First-principles data

| Formula | Symmetry | Functional | Result |
|---|---|---|---|
| Ba₄Zn₃CdSn₄ | Imm2, orthorhombic | MACE-MPA-0 (machine-learned potential) | cell volume V (24 atoms) 791.0 Å³; volume per atom 32.96 Å³ |
| MgZrN2 | I41/amd | DFT (PBEsol) | cell volume V (16 atoms) 180.5 Å³ |
| Li2AgBiI6 | R3 | DFT (PBEsol) | cell volume V (hexagonal axes) 998.5 Å³; number of formula units Z 3 |
| Sn2S3Se | Pm | PBE+D3(BJ) | cell volume V (6 atoms) 139.3 Å³ |
| dhcp Pd | - | LAK | cell volume V (4 atoms) 65.49 Å³ |
| Cd₂SSe | P4/mmm, tetragonal | PBEsol+SOC | cell volume V (4 atoms) 83.90 Å³ |
| NbCo2 | Fd-3m | TM | cell volume V 296.1 Å³; number of formula units Z 8; volume per atom 12.34 Å³ |
| MgCd₂Ga | Cmcm, orthorhombic | PET-OMat-S (machine-learned potential) | cell volume V (Z = 4) 341.5 Å³ |
| V₂Fe | Fddd, orthorhombic | DFT (PBEsol) | cell volume V 287.1 Å³; number of atoms in the cell 24 |
| La2O3 | Cmc21 | HSE06 hybrid DFT | cell volume V (40 atoms) 683.6 Å³ |
| BaRh₃Ge₂ | P6/mmm, hexagonal | SevenNet-0 (machine-learned potential) | cell volume V (6 atoms) 112.5 Å³ |
| cubic Laves phase GdIr₂ | - | r²SCAN+D3 | cell volume V (24 atoms) 427.2 Å³ |
| Sn4S5Te3 | Cm | PET-OMat-S (machine-learned potential) | cell volume V 671.2 Å³; number of formula units Z 2 |
| C₈H₁₆N₆S₂ | C2/c, monoclinic | r²SCAN+rVV10 | cell volume V 1167 Å³; number of atoms in the cell 128 |
| BiVO₄ | C2, monoclinic | MACE-MPA-0 (machine-learned potential) | cell volume V (12 atoms) 198.3 Å³ |
| Na₅AuBr₃Cl | Cm, monoclinic | PET-MAD-S 1.6 (machine-learned potential) | cell volume V (20 atoms) 508.5 Å³ |
| MoIrCo₃Ni₃ | P4̄m2, tetragonal | MACE-MPA-0 (machine-learned potential) | cell volume V 94.41 Å³; number of atoms in the cell 8 |
| Pb₄ZnS₃Se₂ | R3m, rhombohedral | MS-B86bl | cell volume V (hexagonal axes) 790.0 Å³; number of atoms in the cell 30 |
| PCl₄ | Cm, monoclinic | r²SCAN+D4 | cell volume V (20 atoms) 644.4 Å³ |
| W₂Se₃S | Cm, monoclinic | PET-OMAD-S+D3(BJ) (machine-learned potential) | cell volume V 438.7 Å³; number of formula units Z 4 |
| Hf₂NbCN₂ | I4mm, tetragonal | DFT (PBEsol) | cell volume V 135.9 Å³; number of formula units Z 2 |
| MoCu₄Ni₃ | Pmm2, orthorhombic | r2SCAN meta-GGA | cell volume V 93.49 Å³; number of atoms in the cell 8; volume per atom 11.69 Å³ |
| BaZnF4 | Cmc21 | AM05 | cell volume V (Z = 4) 362.3 Å³ |
| MoCu₂Co | Cmcm, orthorhombic | DFT (PBEsol) | cell volume V (Z = 4) 192.6 Å³ |
| LaYF₆ | Pmn2₁, orthorhombic | r2SCAN meta-GGA | cell volume V 210.4 Å³; number of atoms in the cell 16 |
| Sn₃Si₅ | P3m1, trigonal | DFT (PBEsol) | cell volume V 200.3 Å³; number of atoms in the cell 8 |
| V₅W₄ | P3̄m1, trigonal | DFT-LDA | cell volume V (Z = 1) 123.6 Å³; volume per atom 13.73 Å³ |
| Zr₄CN₃ | Pm3̄m, cubic | DFT (PBEsol) | cell volume V (8 atoms) 96.18 Å³ |
| Zn₂P₂O₇ | P2₁/c, monoclinic | MACE-MPA-0 (machine-learned potential) | cell volume V 501.4 Å³; number of formula units Z 4 |
| CaYSe2 | R-3m | r2SCAN meta-GGA | cell volume V (hexagonal axes) 297.4 Å³; number of atoms in the cell 12 |
| EuCoP₂O₇ | P1̄, triclinic | r²SCAN+U | cell volume V 259.6 Å³; number of atoms in the cell 22 |
| BaCo₂Si₂ | I4/mmm, tetragonal | SevenNet-l3i5 (machine-learned potential) | cell volume V 188.9 Å³; number of formula units Z 2; volume per atom 18.89 Å³ |